Computed values

crystal  method  random-phase approximation (RPA) formation energy E_f normalized per O atom [eV]
ScAlO3 perovskite  derived from the RPA on formation and cohesion (on r²SCAN's orbitals)  -6.04